Computed values

crystal  method  remark  result
Ge (111) covered by Nb3Rh  r2SCAN with HSE06 band edges  this method failed its lab check  electron barrier 0.38 eV; hole barrier 0.27 eV
Fm-3m Pd(111) on P-3m1 MgI2(0001)  r2SCAN+rVV10 with HSE06 band edges  this method failed a lab check: a barrier's change between two metals on one substrate  electron barrier 1.40 eV; hole barrier 2.73 eV
InGaAs2 (001) covered by NbSi2  r2SCAN with HSE06 band edges  this method failed a lab check: a barrier's change between two contacts on one III–V crystal; this method failed a lab check: a barrier's change between two nitrides or other such compounds on Si or Ge  electron barrier -0.23 eV; hole barrier 0.75 eV
Sn on GaP(110)  r2SCAN with HSE06 band edges  this method failed a lab check: a barrier's change between two contacts on one III–V crystal; this method failed a lab check: a barrier's change between two nitrides or other such compounds on Si or Ge  electron barrier 1.34 eV; hole barrier 0.893 eV
4H-SiC (0001) covered by FeB4  r2SCAN with HSE06 band edges  this method failed its lab check  electron barrier 0.31 eV; hole barrier 2.83 eV
cubic PrCd (100)/tetragonal ZnSnAs2 (100) Schottky contact  r2SCAN+rVV10 with HSE06 band edges  this method failed a lab check: a barrier's change between two metals on one substrate; 4f levels left out  electron barrier 0.0895 eV; hole barrier 0.554 eV
ZnTe (110) covered by PtSn4  r2SCAN with HSE06 band edges  this method failed its lab check  electron barrier 1.17 eV; hole barrier 0.79 eV
ScPt on CdZnTe2(001)  r2SCAN with HSE06 band edges  this method failed its lab check  electron barrier 0.52 eV; hole barrier 0.96 eV
ZrTe2/1L-arsenene junction  r2SCAN+rVV10 with HSE06 band edges  this method failed a lab check: a barrier's change between two contacts, against spectra  electron barrier 1.345 eV; hole barrier 0.76 eV
Ge (100) covered by MnSi  r2SCAN with HSE06 band edges  -  electron barrier 0.515 eV; hole barrier 0.138 eV
hexagonal NiSb (0001)/cubic CaF2 (111) Schottky contact  r2SCAN+rVV10 with HSE06 band edges  this method failed a lab check: a barrier's change between two metals on one substrate  electron barrier 2.57 eV; hole barrier 6.93 eV
PtSi on Ge(111)  r2SCAN with HSE06 band edges  -  electron barrier 0.42 eV; hole barrier 0.23 eV
hexagonal Nb2AlC (0001)/rhombohedral Y6WO12 (11-20) Schottky contact  r2SCAN+rVV10 with HSE06 band edges  this method failed a lab check: a barrier's change between two metals on one substrate  electron barrier 0.17 eV; hole barrier 4.25 eV
β-Ga2O3 (010) covered by CrP2  r2SCAN with HSE06 band edges  this method failed its lab check  electron barrier 0.51 eV; hole barrier 3.67 eV
hexagonal PtSn (10-10)/cubic ZnS (100) Schottky contact  r2SCAN+rVV10 with HSE06 band edges  this method failed a lab check: a barrier's change between two metals on one substrate  electron barrier 1.68 eV; hole barrier 1.73 eV
a-Y0.6Al0.4O1.5/InGaAs2 gate stack  r2SCAN with hybrid band edges  a learned potential made the glass; this method failed its lab check  electron barrier 2.941 eV; hole barrier 2.744 eV
Si (111) covered by BaSi, with Zr segregated at the interface  r2SCAN with HSE06 band edges  this method failed its lab check  electron barrier 0.38 eV; hole barrier 0.74 eV
cubic TaN (100)/tetragonal Ga2AsP (100) [zincblende (110)] Schottky contact  r2SCAN+rVV10 with HSE06 band edges  this method failed a lab check: a barrier's change between two metals on one substrate  electron barrier 1.38 eV; hole barrier 0.38 eV
cubic Al (100)/cubic Li3NbO4 (100) Schottky contact  r2SCAN+rVV10 with HSE06 band edges  this method failed a lab check: a barrier's change between two metals on one substrate  electron barrier 1.07 eV; hole barrier 4.41 eV
I4/mmm WSi2(101) on P63/mmc MoS2(0001)  r2SCAN+rVV10 with HSE06 band edges  this method failed a lab check: a barrier's change between two metals on one substrate  electron barrier 0.919 eV; hole barrier 0.528 eV
tetragonal RuO2 (110)/cubic SnF3 (100) Schottky contact  r2SCAN+rVV10 with HSE06 band edges  this method failed a lab check: a barrier's change between two metals on one substrate  electron barrier 2.34 eV; hole barrier 1.63 eV
CuAu(101) on HfO2(111) (baddeleyite structure)  r2SCAN+rVV10 with HSE06 band edges  -  electron barrier 2.07 eV
InGaP2 (110) covered by Cd  r2SCAN with HSE06 band edges  this method failed a lab check: a barrier's change between two contacts on one III–V crystal; this method failed a lab check: a barrier's change between two nitrides or other such compounds on Si or Ge  electron barrier 1.01 eV; hole barrier 0.72 eV
Ag on Ga2AsSb(110)  r2SCAN with HSE06 band edges  this method failed a lab check: a barrier's change between two contacts on one III–V crystal; this method failed a lab check: a barrier's change between two nitrides or other such compounds on Si or Ge  electron barrier 0.224 eV; hole barrier 0.187 eV
In2AsP (110) covered by Pt  r2SCAN with HSE06 band edges  this method failed a lab check: a barrier's change between two contacts on one III–V crystal; this method failed a lab check: a barrier's change between two nitrides or other such compounds on Si or Ge  electron barrier 0.0242 eV; hole barrier 0.727 eV
Pm-3m TmAu(111) on P-3m1 BaMg2As2(0001)  r2SCAN+rVV10 with HSE06 band edges  this method failed a lab check: a barrier's change between two metals on one substrate; 4f levels left out  electron barrier 0.25 eV; hole barrier 1.33 eV
hexagonal Hf2S (0001)/cubic Mg2Ge (111) Schottky contact  r2SCAN+rVV10 with HSE06 band edges  this method failed a lab check: a barrier's change between two metals on one substrate  electron barrier -0.0969 eV; hole barrier 0.518 eV
P-3m1 PtSe2(0001) on I41/amd NbBO4(100)  r2SCAN+rVV10 with HSE06 band edges  this method failed a lab check: a barrier's change between two metals on one substrate  electron barrier 0.52 eV; hole barrier 3.78 eV
hexagonal Mg (0001)/tetragonal AgLaOS (001) Schottky contact  r2SCAN+rVV10 with HSE06 band edges  this method failed a lab check: a barrier's change between two metals on one substrate  electron barrier 1.02 eV; hole barrier 1.38 eV
P63/mmc Ti3AlC2(0001) on I41/amd TiO2(112)  r2SCAN+rVV10 with HSE06 band edges  this method failed a lab check: a barrier's change between two metals on one substrate  electron barrier 0.17 eV; hole barrier 3.42 eV
InGaAs2 (110) covered by Rh  r2SCAN with HSE06 band edges  this method failed a lab check: a barrier's change between two contacts on one III–V crystal; this method failed a lab check: a barrier's change between two nitrides or other such compounds on Si or Ge  electron barrier 0.00 eV; hole barrier 0.52 eV
tetragonal TaRu (101)/monoclinic SrBi2O4 (100) Schottky contact  r2SCAN+rVV10 with HSE06 band edges  this method failed a lab check: a barrier's change between two metals on one substrate  electron barrier 0.513 eV; hole barrier 3.02 eV